| Formula | Symmetry | Theory | Remark | Result |
|---|---|---|---|---|
| zinc monoxide (ZnO) | R3m | r²SCAN shifted to the HSE06 gap | - | computed onset–gap separation (E_onset − E_gap) 0.01 eV; direct absorption edge (α = 10 μm⁻¹) 3.14 eV; direct optical absorption coefficient α at λ = 589 nm 0.00 per μm; ideal solar cell efficiency for a 0.5 μm thick absorber with direct absorption only 12.4 % |
| CuInSiTe4 | I-4 | r²SCAN+rVV10 shifted to the HSE06 gap | - | computed onset–gap separation (E_onset − E_gap) 0.19 eV; direct absorption edge (α = 10 μm⁻¹) 2.35 eV; direct optical absorption coefficient α at λ = 589 nm 3.6 per μm; ideal solar cell efficiency for a 0.5 μm thick absorber with direct absorption only 21.0 % |
| LiMnSb | P4/nmm | r²SCAN shifted to the HSE06 gap | - | computed onset–gap separation (E_onset − E_gap) 0.61 eV; direct absorption edge (α = 10 μm⁻¹) 2.33 eV; direct optical absorption coefficient α at λ = 589 nm 3.4 per μm; ideal solar cell efficiency for a 0.5 μm thick absorber with direct absorption only 15.3 % |
| CuDy2RbS3Se | Cmcm | r²SCAN shifted to the HSE06 gap | 4f levels left out | computed onset–gap separation (E_onset − E_gap) 0.45 eV; direct absorption edge (α = 10 μm⁻¹) 3.56 eV; direct optical absorption coefficient α at λ = 589 nm 0.77 per μm; ideal solar cell efficiency for a 0.5 μm thick absorber with direct absorption only 10.9 % |
| CuFe3O16P4 | Pm | r²SCAN+U shifted to the HSE06 gap | - | computed onset–gap separation (E_onset − E_gap) 0.19 eV; direct absorption edge (α = 10 μm⁻¹) 1.65 eV; direct optical absorption coefficient α at λ = 589 nm 2.2 per μm; ideal solar cell efficiency for a 0.5 μm thick absorber with direct absorption only 25.3 % |
| Cu2GeO3 | Cc | r²SCAN shifted to the HSE06 gap | - | computed onset–gap separation (E_onset − E_gap) 0.16 eV; direct absorption edge (α = 10 μm⁻¹) 3.07 eV; direct optical absorption coefficient α at λ = 589 nm 4.9 per μm; ideal solar cell efficiency for a 0.5 μm thick absorber with direct absorption only 24.9 % |
| AmCl5 | P-1 | r²SCAN+rVV10 shifted to the HSE06 gap | - | computed onset–gap separation (E_onset − E_gap) 0.34 eV; direct absorption edge (α = 10 μm⁻¹) 2.92 eV; direct optical absorption coefficient α at λ = 589 nm 0.00 per μm; ideal solar cell efficiency for a 0.5 μm thick absorber with direct absorption only 5.8 % |
| KCdGeAs2 | P-1 | r²SCAN+rVV10 shifted to the HSE06 gap | - | computed onset–gap separation (E_onset − E_gap) 0.28 eV; direct absorption edge (α = 10 μm⁻¹) 2.08 eV; direct optical absorption coefficient α at λ = 589 nm 11 per μm; ideal solar cell efficiency for a 0.5 μm thick absorber with direct absorption only 23.9 % |
| IrMgO6Y2 | R3 | r²SCAN shifted to the HSE06 gap | - | computed onset–gap separation (E_onset − E_gap) 0.02 eV; direct absorption edge (α = 10 μm⁻¹) 1.71 eV; direct optical absorption coefficient α at λ = 589 nm 18 per μm; ideal solar cell efficiency for a 0.5 μm thick absorber with direct absorption only 25.0 % |
| MgO5Zn4 | P3m1 | r²SCAN shifted to the HSE06 gap | - | computed onset–gap separation (E_onset − E_gap) 0.01 eV; direct absorption edge (α = 10 μm⁻¹) 3.93 eV; direct optical absorption coefficient α at λ = 589 nm 0.00 per μm; ideal solar cell efficiency for a 0.5 μm thick absorber with direct absorption only 8.0 % |
| BaFO2 | Cm | r²SCAN shifted to the HSE06 gap | - | computed onset–gap separation (E_onset − E_gap) 0.12 eV; direct absorption edge (α = 10 μm⁻¹) 2.59 eV; direct optical absorption coefficient α at λ = 589 nm 0.00 per μm; ideal solar cell efficiency for a 0.5 μm thick absorber with direct absorption only 15.3 % |
| Na4LiCo3O8 | C2/m | r²SCAN+U shifted to the HSE06 gap | - | computed onset–gap separation (E_onset − E_gap) 0.03 eV; direct absorption edge (α = 10 μm⁻¹) 2.83 eV; direct optical absorption coefficient α at λ = 589 nm 0.00 per μm; ideal solar cell efficiency for a 0.5 μm thick absorber with direct absorption only 14.7 % |
| Sc2Se4Sr | Cmcm | r²SCAN+rVV10 shifted to the HSE06 gap | - | computed onset–gap separation (E_onset − E_gap) 0.65 eV; direct absorption edge (α = 10 μm⁻¹) 2.95 eV; direct optical absorption coefficient α at λ = 589 nm 2.4 per μm; ideal solar cell efficiency for a 0.5 μm thick absorber with direct absorption only 13.7 % |
| Tl4Dy3BiS8 | R-3m | r²SCAN+rVV10 shifted to the HSE06 gap | 4f levels left out | computed onset–gap separation (E_onset − E_gap) 0.79 eV; direct absorption edge (α = 10 μm⁻¹) 2.92 eV; direct optical absorption coefficient α at λ = 589 nm 0.00 per μm; ideal solar cell efficiency for a 0.5 μm thick absorber with direct absorption only 9.4 % |
| scandium sesquitelluride (Sc2Te3) | P21/m | r²SCAN+rVV10 shifted to the HSE06 gap | - | computed onset–gap separation (E_onset − E_gap) 0.49 eV; direct absorption edge (α = 10 μm⁻¹) 1.73 eV; direct optical absorption coefficient α at λ = 589 nm 19 per μm; ideal solar cell efficiency for a 0.5 μm thick absorber with direct absorption only 20.8 % |
| CuHgSBr | Pmma | r²SCAN+rVV10 shifted to the HSE06 gap | - | computed onset–gap separation (E_onset − E_gap) 0.22 eV; direct absorption edge (α = 10 μm⁻¹) 2.79 eV; direct optical absorption coefficient α at λ = 589 nm 0.72 per μm; ideal solar cell efficiency for a 0.5 μm thick absorber with direct absorption only 18.4 % |
| Ba2BiI | R-3m | r²SCAN shifted to the HSE06 gap+SOC | - | computed onset–gap separation (E_onset − E_gap) 0.22 eV; direct absorption edge (α = 10 μm⁻¹) 1.78 eV; direct optical absorption coefficient α at λ = 589 nm 17 per μm; ideal solar cell efficiency for a 0.5 μm thick absorber with direct absorption only 24.3 % |
| IO2Ta | Cmcm | r²SCAN+rVV10 shifted to the HSE06 gap | - | computed onset–gap separation (E_onset − E_gap) 0.49 eV; direct absorption edge (α = 10 μm⁻¹) 2.27 eV; direct optical absorption coefficient α at λ = 589 nm 6.9 per μm; ideal solar cell efficiency for a 0.5 μm thick absorber with direct absorption only 16.6 % |
| Cl2CsGeI | Cm | r²SCAN+rVV10 shifted to the HSE06 gap | - | computed onset–gap separation (E_onset − E_gap) 0.01 eV; direct absorption edge (α = 10 μm⁻¹) 1.96 eV; ideal solar cell efficiency for a 0.5 μm thick absorber with direct absorption only 32.5 % |
| BaCrKO4 | Pnma | r²SCAN+U shifted to the HSE06 gap | - | computed onset–gap separation (E_onset − E_gap) 0.21 eV; direct absorption edge (α = 10 μm⁻¹) 4.07 eV; direct optical absorption coefficient α at λ = 589 nm 0.00 per μm; ideal solar cell efficiency for a 0.5 μm thick absorber with direct absorption only 9.8 % |
| CuNaNpSe3 | Cmcm | r²SCAN shifted to the HSE06 gap | - | computed onset–gap separation (E_onset − E_gap) 0.14 eV; direct absorption edge (α = 10 μm⁻¹) 2.18 eV; direct optical absorption coefficient α at λ = 589 nm 6.0 per μm; ideal solar cell efficiency for a 0.5 μm thick absorber with direct absorption only 23.1 % |
| RbSrFe2Br8 | P1 | r²SCAN+U+rVV10 shifted to the HSE06 gap | - | computed onset–gap separation (E_onset − E_gap) 0.17 eV; direct absorption edge (α = 10 μm⁻¹) 3.24 eV; direct optical absorption coefficient α at λ = 589 nm 0.012 per μm; ideal solar cell efficiency for a 0.5 μm thick absorber with direct absorption only 14.4 % |
| Ag2As2Na3Rb | Pm | r²SCAN+rVV10 shifted to the HSE06 gap | - | computed onset–gap separation (E_onset − E_gap) 0.60 eV; direct absorption edge (α = 10 μm⁻¹) 1.86 eV; direct optical absorption coefficient α at λ = 589 nm 22 per μm; ideal solar cell efficiency for a 0.5 μm thick absorber with direct absorption only 16.2 % |
| Cl7Fe2Tl2 | Cm | r²SCAN+U+rVV10 shifted to the HSE06 gap | - | computed onset–gap separation (E_onset − E_gap) 0.58 eV; direct absorption edge (α = 10 μm⁻¹) 3.83 eV; direct optical absorption coefficient α at λ = 589 nm 0.00 per μm; ideal solar cell efficiency for a 0.5 μm thick absorber with direct absorption only 4.3 % |